Simulation summary

Task: estimate the MACE-MPA-0 (machine-learned potential) result for Li3InAs2Mo2O14 (P-1, No. 2).
Answer: volume of the conventional unit cell 277.5 Å³ and number of formula units Z 1

Q: What does rev-vdW-DF2 give for Rb5ClI4 (Immm, No. 71)?
A: The volume of the conventional unit cell is 936.3 Å³ and the number of formula units Z is 2.

Task: estimate the PBE+U result for Sr2SbCoO5 (Ima2, No. 46).
Answer: volume of the conventional unit cell 553.3 Å³, number of atoms in the cell 36 and volume per atom 15.37 Å³

Task: estimate the r²SCAN result for Sr2Co2As2N (C2/m, No. 12).
Answer: volume of the conventional unit cell 264.9 Å³ and number of atoms in the cell 14

Q: What does HSE give for Mg2HfGeO6 (R3, No. 146)?
A: The volume of the conventional unit cell (hexagonal axes, Z = 3) is 314.0 Å³ and the volume per atom is 10.47 Å³.

Q: What does SevenNet-0 (machine-learned potential) give for PtS (P42/mmc)?
A: The volume of the conventional unit cell is 76.60 Å³ and the number of formula units Z is 2.

Q: What does GGA-PBEsol give for K3NaTe2 (P-4m2)?
A: The volume of the conventional unit cell (6 atoms) is 247.8 Å³.

Q: What does GGA-PBE give for KHfPBr2 (P-6m2, No. 187)?
A: The volume of the conventional unit cell is 158.6 Å³, the number of atoms in the cell is 5 and the volume per atom is 31.72 Å³.

Q: What does GGA-PBE give for Sb2Y3Al3N8 (Pm, No. 6)?
A: The volume of the conventional unit cell is 232.7 Å³ and the number of atoms in the cell is 16.

Task: estimate the r²SCAN result for AgBiO3 (C2/m).
Answer: volume of the conventional unit cell (20 atoms) 305.9 Å³

Task: estimate the GGA-PBEsol result for BeZnS2 (Pmc21).
Answer: volume of the conventional unit cell 132.4 Å³ and number of atoms in the cell 8

Q: What does DFT-LDA give for NiSi2 (nickel silicide) (Fm-3m, No. 225)?
A: The volume of the conventional unit cell is 152.1 Å³ and the number of atoms in the cell is 12.

Task: estimate the r²SCAN result for TbDySi2O7 (C2).
Answer: volume of the conventional unit cell 287.8 Å³, number of atoms in the cell 22 and volume per atom 13.08 Å³

Q: What does r²SCAN give for Al5Si (aluminum silicide) (Cmmm, No. 65)?
A: The volume of the conventional unit cell (12 atoms) is 186.3 Å³.

Q: What does r2SCAN+rVV10 give for TlNbCl6 (thallium niobium chloride) (C2/c, No. 15)?
A: The volume of the conventional unit cell (32 atoms) is 822.1 Å³.

Task: estimate the HSE result for SrMg2Sb2O8 (R-3, No. 148).
Answer: volume of the conventional unit cell (hexagonal axes, Z = 3) 531.4 Å³ and volume per atom 13.62 Å³

Task: estimate the LDA+U result for intermetallic LuAg2In (I4/mmm, No. 139).
Answer: volume of the conventional unit cell 151.3 Å³ and number of formula units Z 2

Task: estimate the DFT-LDA result for Hf2VGe2 (hafnium vanadium germanide) (P4/mbm, No. 127).
Answer: volume of the conventional unit cell 164.1 Å³ and number of formula units Z 2

Q: What does Stillinger-Weber (force field) give for CdZnSe2 (cadmium zinc selenide) (P3m1, No. 156)?
A: The volume of the conventional unit cell (4 atoms) is 100.3 Å³ and the volume per atom is 25.08 Å³.

Task: estimate the BLYP result for BaTi5O11 (barium titanium oxide) (P21/c, No. 14).
Answer: volume of the conventional unit cell (68 atoms) 858.2 Å³ and volume per atom 12.62 Å³

Task: estimate the r²SCAN result for intermetallic Y4Co3Zn (Pmm2, No. 25).
Answer: volume of the conventional unit cell 173.2 Å³, number of formula units Z 1 and volume per atom 21.65 Å³

Q: What does GGA-PBE give for NaEuAsS4 (Ama2)?
A: The volume of the conventional unit cell (Z = 4) is 684.9 Å³ and the volume per atom is 24.46 Å³.

Q: What does PET-OMAD-S (machine-learned potential) give for matlockite-type BaFBr (P4/nmm)?
A: The volume of the conventional unit cell is 147.9 Å³ and the number of formula units Z is 2.

Task: estimate the r²SCAN result for intermetallic Cu2Pd2In3Sn (Pmm2, No. 25).
Answer: volume of the conventional unit cell (Z = 1) 145.4 Å³

Task: estimate the DFT-LDA result for cubic Hf3N4 (I-43d, No. 220).
Answer: volume of the conventional unit cell 288.6 Å³ and number of formula units Z 4

Q: What does GGA-PBEsol give for SrAl2TiO6 (strontium aluminum titanium oxide) (P4/mmm, No. 123)?
A: The volume of the conventional unit cell is 98.65 Å³ and the number of formula units Z is 1.

Q: What does r²SCAN give for intermetallic In2AgZn (Pm, No. 6)?
A: The volume of the conventional unit cell is 83.57 Å³ and the number of formula units Z is 1.

Q: What does GGA-PBE give for Ti2InN (P63/mmc)?
A: The volume of the conventional unit cell (Z = 2) is 116.3 Å³.

Task: estimate the PET-OMAD-S (machine-learned potential) result for marcasite-type FeSe2.
Answer: volume of the conventional unit cell (6 atoms) 95.31 Å³

Q: What does r²SCAN give for hexagonal WO3 (P6/mmm)?
A: The volume of the conventional unit cell is 179.2 Å³, the number of formula units Z is 3 and the volume per atom is 14.93 Å³.

Q: What does r²SCAN give for SrCu (R-3m)?
A: The volume of the conventional unit cell (hexagonal axes, 12 atoms) is 373.7 Å³.

Task: estimate the HSE result for intermetallic La2NiZn (R3m, No. 160) (remark: doubtful: it relaxed to a cell whose proportions differ from the given one's by over 8%).
Answer: volume of the conventional unit cell (hexagonal axes, Z = 3) 334.3 Å³ and volume per atom 27.86 Å³